formula & symmetry & system & method & remark & result \\
\hline
aluminum nitride (AlN) & - & S–Ca complex (S(N)–Ca(Al)) & PBE0 & - & E_bind ((Ca(Al)-S(N))^+2 formed from Ca(Al)^+1 + S(N)^+1, isolated defects minus complex) -0.14 eV; E_bind ((Ca(Al)-S(N))^+1 formed from Ca(Al)^0 + S(N)^+1, isolated defects minus complex) 0.15 eV; E_bind ((Ca(Al)-S(N))^0 formed from Ca(Al)^-1 + S(N)^+1, isolated defects minus complex) 0.41 eV \\
α-quartz SiO2 & P3221 & As on Si's site next to C on O's site & PBE0 & As_Si–C_O can rearrange into a lower defect & E_bind ((As(Si)-C(O))^0 formed from As(Si)^0 + C(O)^0, isolated defects minus complex) 3.35 eV; E_bind ((As(Si)-C(O))^-1 formed from As(Si)^-1 + C(O)^0, isolated defects minus complex) 2.41 eV \\
diamond (carbon) & - & C–P complex (C(i)–P(C)) & HSE06 & - & E_bind (Fermi energy at the valence band edge, isolated defects minus complex) -0.03 eV \\
InGaZnO4 & P2/m & Al on Zn's site next to a vacancy of Zn, an ordered alloy & HSE06 & the host may rearrange around Al_Zn–v_Zn(+2); a lower state of Al_Zn–v_Zn(+2) may be missing; the host may rearrange around v_Zn(+1); a lower state of v_Zn(+1) may be missing & E_bind ((Al(Zn)-V(Zn))^+2 formed from Al(Zn)^+1 + V(Zn)^+1, isolated defects minus complex) 0.14 eV \\
θ-aluminium oxide & C2/m & N–Mg complex (N(O)–Mg(Al)) & PBE0 & Mg_Al–N_O(+3) has rearranged away from the named sites; the host may rearrange around Mg_Al–N_O(+3) & E_bind ((Mg(Al)-N(O))^+3 formed from Mg(Al)^0 + N(O)^+3, isolated defects minus complex) 1.39 eV \\
baddeleyite (zirconium oxide) & - & Sc–Sc complex (Sc(Zr)–Sc(Zr)) & r2SCAN & - & E_bind ((Sc(Zr)-Sc(Zr))^0 formed from Sc(Zr)^0 + Sc(Zr)^0, isolated defects minus complex) 0.66 eV; E_bind ((Sc(Zr)-Sc(Zr))^-2 formed from Sc(Zr)^-1 + Sc(Zr)^-1, isolated defects minus complex) -0.15 eV \\
wurtzite GaN & P63mc & O on N's site next to interstitial N & HSE06 & - & E_bind (Fermi energy at mid-gap, isolated defects minus complex) 0.00 eV; E_bind (neutral pair from neutral constituents, isolated defects minus complex) 1.99 eV \\
HZO (HfZrO4) & Pc & vacancy–F complex (V(Hf)–F(O)), ordered alloy & HSE06 & the host may rearrange around F_O–v_Hf(0); F_O–v_Hf can rearrange into a lower defect; the host may rearrange around v_Hf(-1); v_Hf can rearrange into a lower defect & E_bind ((F(O)-V(Hf))^0 formed from F(O)^+1 + V(Hf)^-1, isolated defects minus complex) 0.94 eV \\
argutite (germanium oxide) & - & H–vacancy complex (H(i)–V(Ge)) & r2SCAN & the host may rearrange around v_Ge–H_i(+1); v_Ge–H_i can rearrange into a lower defect; v_Ge(0) can rearrange into a lower defect; the host may rearrange around v_Ge(0); v_Ge can rearrange into a lower defect & E_bind ((V(Ge)-H(i))^+1 formed from V(Ge)^0 + H(i)^+1, isolated defects minus complex) 1.68 eV \\
anatase TiO2 & I41/amd & Mg on Ti's site next to Y on Ti's site & r2SCAN & - & E_bind ((Mg(Ti)-Y(Ti))^-1 formed from Mg(Ti)^0 + Y(Ti)^-1, isolated defects minus complex) 0.62 eV; E_bind ((Mg(Ti)-Y(Ti))^-3 formed from Mg(Ti)^-2 + Y(Ti)^-1, isolated defects minus complex) -0.19 eV \\